{"compound": "melt-quenched amorphous ZrSiO4", "system": "Li interstitial defect (Li(i))", "method": "HSE06", "remark": "this method failed its lab check; a learned potential made the glass; the carrier often lies away from the defect", "σ of ε(+1/0) − E_VBM over sites [eV]": 0.15}
{"compound": "amorphous Nb2O5", "system": "C on O's site", "method": "HSE06", "remark": "this method failed its lab check; a learned potential made the glass; the carrier often lies away from the defect", "σ of ε(0/-1) − E_VBM over sites [eV]": 0.08, "σ of ε(-1/-2) − E_VBM over sites [eV]": 0.34}
{"compound": "melt-quenched amorphous InGaZnO4", "system": "As substitutional on In (As(In))", "method": "HSE06", "remark": "this method failed its lab check; a learned potential made the glass; often metastable", "σ of ε(+2/+1) − E_VBM over sites [eV]": 0.43}
{"compound": "melt-quenched amorphous Y2O3", "system": "Sc substitutional on Y (Sc(Y))", "method": "HSE06", "remark": "this method failed its lab check; a learned potential made the glass; the carrier often lies away from the defect", "σ of ε(+1/0) − E_VBM over sites [eV]": 0.17, "σ of ε(0/-1) − E_VBM over sites [eV]": 0.27}
{"compound": "melt-quenched amorphous Al2HfO5", "system": "Co substitutional on Al (Co(Al))", "method": "HSE06", "remark": "this method failed its lab check; a learned potential made the glass", "σ of ε(+1/0) − E_VBM over sites [eV]": 0.34, "σ of ε(0/-1) − E_VBM over sites [eV]": 0.14, "σ of ε(-1/-2) − E_VBM over sites [eV]": 0.34}
{"compound": "melt-quenched amorphous Si2N2O", "system": "P substitutional on O (P(O))", "method": "HSE06", "remark": "this method failed its lab check in oxides; a learned potential made the glass", "σ of ε(+1/0) − E_VBM over sites [eV]": 0.52, "σ of ε(0/-1) − E_VBM over sites [eV]": 0.69, "σ of ε(+1/-1) − E_VBM over sites [eV]": 0.55}
{"compound": "melt-quenched amorphous Hf2Si2N2O5", "system": "Ag substitutional on Si (Ag(Si))", "method": "HSE06", "remark": "this method failed its lab check in oxides; a learned potential made the glass", "σ of ε(0/-1) − E_VBM over sites [eV]": 0.34, "σ of ε(-2/-3) − E_VBM over sites [eV]": 0.43, "σ of ε(0/-2) − E_VBM over sites [eV]": 0.17}
{"compound": "amorphous Al2O3", "system": "B on Al's site", "method": "HSE06", "remark": "this method failed its lab check; a learned potential made the glass; the carrier often lies away from the defect", "σ of ε(+1/0) − E_VBM over sites [eV]": 0.34}
{"compound": "amorphous SrTiO3", "system": "Nb on Ti's site", "method": "HSE06", "remark": "this method failed its lab check; a learned potential made the glass; the carrier often lies away from the defect", "σ of ε(0/-1) − E_VBM over sites [eV]": 0.33, "σ of ε(+1/-1) − E_VBM over sites [eV]": 0.22}
{"compound": "melt-quenched amorphous WO3", "system": "Mo substitutional on W (Mo(W))", "method": "HSE06", "remark": "this method failed its lab check; a learned potential made the glass", "σ of ε(+1/0) − E_VBM over sites [eV]": 0.23, "σ of ε(0/-1) − E_VBM over sites [eV]": 0.30, "σ of ε(-1/-2) − E_VBM over sites [eV]": 0.21}
{"compound": "amorphous Si4O5N2", "system": "Bi on Si's site", "method": "HSE06", "remark": "this method failed its lab check in oxides; a learned potential made the glass; HSE06 spreads holes too much in silica", "σ of ε(+1/0) − E_VBM over sites [eV]": 0.50, "σ of ε(0/-1) − E_VBM over sites [eV]": 0.37, "σ of ε(-1/-2) − E_VBM over sites [eV]": 0.97}
{"compound": "melt-quenched amorphous HfO2", "system": "P substitutional on Hf (P(Hf))", "method": "HSE06", "remark": "this method failed its lab check; a learned potential made the glass", "σ of ε(+1/0) − E_VBM over sites [eV]": 0.28, "σ of ε(0/-1) − E_VBM over sites [eV]": 0.31, "σ of ε(+1/-1) − E_VBM over sites [eV]": 0.17}